Calculations on orthorhombic Lu$_2$TiO$_5$ in Ama2 with r2SCAN yield a volume of the conventional unit cell of 445.1 Å³ and a number of atoms in the cell of 32. With r2SCAN, we obtain for Ni5ZnAl6 in Cmmm a cell volume of 291.1 Å³ and a number of atoms in the cell of 24.